With r2SCAN+U+rVV10, we obtain for Mn2Ag3Cl8 (space group C2/m, #12) a density of states at the Fermi level of 0.38 per eV per atom.
With r2SCAN+rVV10, we obtain for BaVTe3 (space group Cmc21) a density of states at the Fermi level of 0.30 per eV per atom.